Simulation summary

Y3Cu2Al7 (R-3m, no. 166)
functional: r²SCAN
net magnetic moment: 0.00 μB per formula unit

TiTa2N4 (C2/m, no. 12)
functional: r²SCAN
total magnetic moment: 0.00 μB/formula unit

VMn2Al4 (Cmmm, no. 65)
functional: GGA-PBE
remark: another spin order may be lower
M_tot: 2.51 μB per formula unit

SrY2S4 (Pnma, no. 62)
functional: r2SCAN+rVV10
total spin moment: 0.00 μB per formula unit

PtF4 (Cmce, no. 64)
functional: r2SCAN+rVV10
magnetic moment per formula unit: 0.00 μB

Mn2SbTe (P-6m2, no. 187)
functional: r²SCAN
remark: the magnetic order is undecided
total spin moment: 0.00 μB per formula unit

FeCo7 (Im-3m, no. 229)
functional: revTPSS
net moment per formula unit: 15.14 μB

MnCo3Ga2 (Cmmm, no. 65)
functional: r²SCAN
total spin moment: 0.00 μB/formula unit

Mg2Cr3O8 (P6_3mc, no. 186)
functional: PBE+U
magnetic moment: 6.01 μB/formula unit

V4Co5Pd (Cm, no. 8)
functional: GGA-PBEsol
net moment per formula unit: 0.28 μB

La2Sc2O5 (Imma, no. 74)
functional: r²SCAN
total magnetic moment per formula unit: 0.00 μB

Zn2Ni3SbO8 (P4332)
functional: r²SCAN
total magnetic moment per formula unit: 0.00 μB

zircon-type LuCrO4
functional: GGA-PBEsol
magnetic moment: 1.00 μB per formula unit

Li2Ni2SnO6 (Cmce, no. 64)
functional: r²SCAN
remark: another spin order may be lower
total magnetic moment: 2.00 μB per formula unit

columbite-type MgV2O6
functional: r²SCAN
net magnetic moment: 0.00 μB per formula unit

Li14MnCuO9 (P3, no. 143)
functional: GGA-PBEsol
remark: another spin order may be lower
total spin moment per formula unit: 4.0 μB

MnPdSeS3 (Cm, no. 8)
functional: rSCAN
remark: another spin order may be lower
total magnetic moment: 2.92 μB/formula unit

FeCo3Ni4 (P4/mmm, no. 123)
functional: r²SCAN
magnetic moment: 11.22 μB/formula unit

Ir2TlAs2 (I4/mmm, no. 139)
functional: r²SCAN
total magnetization per formula unit: 0.00 Bohr magnetons

AlB2-type WB2
functional: r²SCAN
magnetic moment: 0.00 μB per formula unit

Nb4P3N (R3m)
functional: r2SCAN+rVV10
total spin moment: 0.00 μB/formula unit

MnAlO3(OH) (Pm, no. 6)
functional: r2SCAN+rVV10
magnetic moment: 0.00 μB per formula unit

Sr2Pd4In3 (Cmce, no. 64)
functional: r²SCAN
net moment per formula unit: 0.00 μB

TiCuAl (Imma, no. 74)
functional: OFR2
net moment: 1.23 μB/formula unit

Zr6N (R-3, no. 148)
functional: r²SCAN
M_tot: 0.00 μB per formula unit

CsSc12Si2Te12 (P2/m, no. 10)
functional: r2SCAN+rVV10
magnetic moment: 0.00 μB per formula unit

MnCl2·2H2O (C2/m, no. 12)
functional: r2SCAN+U+rVV10
magnetic moment per formula unit: 0.00 μB

In2GeSe (I-42d, no. 122)
functional: HSE
magnetic moment per formula unit: 0.00 μB

KCuPdSe5 (P2_1/m, no. 11)
functional: r2SCAN+rVV10
magnetic moment: 0.00 μB/formula unit

TlHg(NO2)3 (R3)
functional: r²SCAN
magnetic moment per formula unit: 0.00 μB

3R β-CuSCN (R3m)
functional: r2SCAN+rVV10
magnetic moment: 0.00 μB/formula unit

Bi2Ga4O9 (Pbam, no. 55)
functional: r2SCAN+rVV10
magnetic moment per formula unit: 0.00 μB